[PBE0] AlScY2O6 (No. 148), ε_[0001] = -1.6%, uniaxial: calculated VBM–CBM gap = 6.78 eV
[r2SCAN] CuNi8Zr3 (No. 160): DOS at the Fermi level = 0.73 per eV per atom
[HSE06] BiKTe2 (No. 166): calculated smallest direct band-gap energy Eg,dir = 1.89 eV, calculated Eg (with SOC) = 0.82 eV, calculated smallest same-k valence-to-conduction gap with SOC = 0.92 eV
[r2SCAN+rVV10] Fm-3m Ag(100) on I4/mmm Hf3Te2(001): work of separation per unit area = 0.724 J m⁻², d_min (film–substrate) = 2.86 Å, Φ(Ag) − Φ(Hf3Te2) = 0.276 eV
[r2SCAN] La4Mg7Si6 (C2/m): DOS at the Fermi level = 0.35 per eV per atom
[r2SCAN+rVV10] C13H15NO5 (No. 2): shortest C–H distance = 1.08 Å, shortest C–N distance = 1.16 Å, shortest O–N distance = 1.22 Å, shortest C–O distance = 1.35 Å, shortest C–C distance = 1.38 Å
[r2SCAN+rVV10] Rh(111) (Fm-3m) on a K2O(111) (Fm-3m) substrate: d_min (film–substrate) = 3.12 Å, interface dipole potential step ΔV = 3.19 eV
[r2SCAN] Pd9TiHf2 (No. 123): principal EFG component Vzz at the Ti site = 1.72 ×10²¹ V/m², electric field gradient asymmetry η at the titanium nucleus = 0.00, absolute value of eQV_zz/h at the titanium nucleus = 10.3 MHz, frequency of the uppermost Ti NQR line = 2.21 MHz
[HSE06] In2ZnTe3S (No. 1): electronic dielectric constant = 7.62, refractive index = 2.76, birefringence = 0.122, reflectance R (hν < Eg) = 0.219, electronic polarizability volume = 35.7 Å³ per formula unit
[r2SCAN with HSE06 band edges] Na3OCl (No. 221), interstitial H atom: (+/−) charge transition level above the VBM = 3.13 eV, (+/−) charge transition level below the CBM = 0.46 eV
[r2SCAN] alpha-Ni2ThP2: modulus of rigidity = 59 GPa, Young's modulus of elasticity = 156 GPa
[r2SCAN+rVV10] C5H10F2N2 (No. 15): modulus of rigidity = 5.3 GPa, Young's modulus of elasticity = 13.9 GPa, negative ratio of transverse to axial strain = 0.31, calculated density = 1.48 g/cm³, bulk modulus = 11.7 GPa, Ranganathan–Ostoja-Starzewski anisotropy index = 2.0
[r2SCAN and r2SCAN+rVV10] beta-BiCsS2 (No. 14): static dielectric constant κ = 15.8
[vdW-DF2] AuNaI4O12 (No. 1), Ti-for-I substitution (site 2 of 4), 1 out of 8: net spin magnetization integrated over the cell = 1.004 μ_B, maximum site-projected spin moment = 0.223 μ_B
[r2SCAN] β-CuB4O7, 600 K: upper cut-off frequency enclosing 50% of the integrated spectral thermal conductivity κ(ω) for 100 nm grains = 175 cm-1, upper cut-off frequency enclosing 90% of the integrated spectral thermal conductivity κ(ω) for 100 nm grains = 619 cm-1
[evGW0@r2SCAN] Mg2SrAsSb (No. 156), constrained to the CaMg2AsSb lattice: calculated VBM–CBM gap = 1.83 eV
[r2SCAN+SOC] Ba4AuGa (P4/mmm): volume per atom = 43.4 Å³/atom
[r2SCAN+rVV10] MgKBr2Cl (No. 11): shortest Mg–Cl distance = 2.36 Å, shortest Mg–Br distance = 2.68 Å, shortest K–Cl distance = 3.00 Å
[r2SCAN+rVV10 with HSE06 band edges] InZnAgSe3 (No. 8), Sm-for-Ag substitution, at the defect's most favorable μ limit (remark: further charges may be stable): E_f(q = +2, EF = E_VBM) = 1.18 eV, E_f(q = +1, EF = E_VBM) = 2.07 eV, E_f(q = 0, EF = E_VBM) = 3.01 eV
[r2SCAN] C40 TaGe2, sheared by +2.25% between the [0001] and [1-100] axes: lowest optical phonon frequency at Γ (imaginary shown as negative) = 73.72 cm-1
[r2SCAN+U] Mn4CaO8 (No. 12): 300 K effective density of valence-band states NV = 5.2e+19 cm⁻³, spacing between the uppermost valence band and the next one of like spin = 0.01 eV, absolute energy difference between the majority- and minority-spin VBMs = 1.53 eV
[LDA] ZnBe2As2 (No. 156) (remark: doubtful: it includes the strain energy of another functional's geometry): formation energy from the elements = 0.04 eV per atom
[r2SCAN] Sn6InBa2 (No. 164), Mössbauer signal from 119Sn nuclei: Sn isomer shift δ (vs. CaSnO3 or SnO2) = 2.40 mm/s, Sn quadrupole splitting = -0.87 mm/s, principal EFG component Vzz at the Sn site = 10.1 ×10²¹ V/m², electric field gradient asymmetry η at the tin nucleus = 0.50
[r2SCAN] ZnSn(SO4)3 (R3c): hull distance = 0.0 meV/atom, atomization energy per atom = 4.30 eV per atom, calculated density = 3.36 g/cm³, formation enthalpy with spin-orbit coupling = -1.494 eV per atom
[r2SCAN+rVV10] C10H16N6NiO6 (No. 14): hull distance = 352 meV/atom, atomization energy per atom = 4.48 eV per atom, calculated density = 1.70 g/cm³
[r2SCAN+U+rVV10 shifted to the HSE06 gap] TiFe2Cl8 (No. 12): n (λ = 589 nm, E at 45° to c) = 0.17, b-axis refractive index at 589 nm = 2.01, 589 nm refractive index along an indicatrix axis inclined at 44° to a = 2.10
[r2SCAN] ZnPd3 (No. 139): average DOS within approximately ±0.2 eV of the Fermi level = 0.719 states/eV per atom, avg. Fermi velocity vF = 2.926 10⁵ m/s
[r2SCAN+D4] Bi3Ag (0 5 1) (No. 44): γ_surf = 0.43 J m⁻²
[r2SCAN+rVV10] BiMg2Se3F (P4/mmm): net magnetization = 0.00 μ_B/atom
[r2SCAN+rVV10] ZnLaAsSe (No. 166), 300 K: frequency below which phonons contribute 50% of κL = 33 cm-1, frequency below which phonons contribute 90% of κL = 78 cm-1
[r2SCAN+rVV10] KSb2O4 (No. 227): formation energy from the elements = -1.16 eV per atom
[r2SCAN] Ga8Au2Co3 (No. 65): Co 3d contribution to N(EF) in states per eV per Co atom = 0.67, Au 5d contribution to N(EF) in states per eV per Au atom = 0.074, Ga 4s contribution to N(EF) in states per eV per Ga atom = 0.050, Ga 4p contribution to N(EF) in states per eV per Ga atom = 0.20